Calculated properties

Compound  Symmetry  lab value  Theory  Result
cubic CaZnSn  F-43m  -  HSE06  electronic permittivity 15.59; lowest optical vibration at Γ 118 cm⁻¹; highest vibration at Γ, with the longitudinal shift 212 cm⁻¹
monoclinic Tl2TiS3  P2_1/m  -  r2SCAN  electronic permittivity 10.99; lowest optical vibration at Γ -21 cm⁻¹; highest vibration at Γ, with the longitudinal shift 371 cm⁻¹
TiO2-II  Pbcn  TiO2 (rutile, P42/mnm): electronic permittivity 7.37 (weighted mean over directions)  r2SCAN  electronic permittivity 6.69; lowest optical vibration at Γ 147 cm⁻¹; highest vibration at Γ, with the longitudinal shift 850 cm⁻¹
tetragonal BaY2Si3O10  P4/mmm  -  r2SCAN  electronic permittivity 3.75; lowest optical vibration at Γ 68 cm⁻¹; highest vibration at Γ, with the longitudinal shift 1044 cm⁻¹; mean frequency of the polar vibrations 119 cm⁻¹
tetragonal perovskite sodium tantalate  -  -  r2SCAN  electronic permittivity 4.73; lowest optical vibration -28 cm⁻¹; highest vibration at Γ, with the longitudinal shift 921 cm⁻¹
rhombohedral Be2GeO4  R-3  -  r2SCAN  electronic permittivity 2.98
orthorhombic LiAu2I3  Fmmm  -  r2SCAN  electronic permittivity 5.54
tetragonal LiPaN2  I4_1/amd  -  r2SCAN  electronic permittivity 7.52; lowest optical vibration at Γ 129 cm⁻¹; highest vibration at Γ, with the longitudinal shift 735 cm⁻¹
cubic Sr2ScSbO6  Fm-3m  -  r2SCAN  electronic permittivity 3.87; lowest optical vibration at Γ -138 cm⁻¹; highest vibration at Γ, with the longitudinal shift 824 cm⁻¹
hexagonal K2TiSi3O9  P6_3/m  -  HSE06  electronic permittivity 2.84; lowest optical vibration at Γ 82 cm⁻¹; highest vibration at Γ, with the longitudinal shift 1178 cm⁻¹
orthorhombic Na2PdTe2  Cmc2_1  -  r2SCAN  electronic permittivity 9.00; lowest optical vibration at Γ 18 cm⁻¹; highest vibration at Γ, with the longitudinal shift 203 cm⁻¹
trigonal lithium hexafluorostannate  P-31m  -  r2SCAN  electronic permittivity 2.18